Computed values

Formula  Space group  Method  Result
rhombohedral CsRuO3  R-3m, #166  DFT (PBEsol)  cell volume V (hexagonal axes, 30 atoms) 499.8 Å³
triclinic YIn2ScO6  P1, #1  r2SCAN meta-GGA  conventional cell volume 265.3 Å³; number of formula units Z 2
orthorhombic Sm4GaSbS9  Aea2, #41  BEEF-vdW  volume of the unit cell (Z = 8) 2828 Å³
rhombohedral KSbTe2  R-3m, #166  r2SCANh  unit cell volume (hexagonal axes) 427.9 Å³; number of atoms in the cell 12
Ca2MgPd2  C2/c  r2SCAN meta-GGA  cell volume (20 atoms) 456.6 Å³; volume per atom 22.83 Å³
tetragonal MgC2  I4/mmm, #139  PET-MAD-S 1.6 (machine-learned potential)  conventional cell volume (Z = 2) 74.63 Å³
orthorhombic TiCu2  Cmcm, #63  DFT (PBEsol)  unit cell volume 154.1 Å³; number of atoms in the cell 12; volume per atom 12.84 Å³
trigonal YAgZnAs2  P3m1, #156  HSE06 hybrid DFT  unit cell volume (Z = 1) 106.1 Å³